Calculated properties

When FeGe(OH)6 in P1 is calculated with revPBE (remark: in the model cell's axes, which needn't be the real crystal's), the C11 is 120 GPa, the C12 is 28.5 GPa, the C13 is 31.0 GPa, the C33 is 125 GPa, the C44 is 34.2 GPa and the C66 is 35.0 GPa.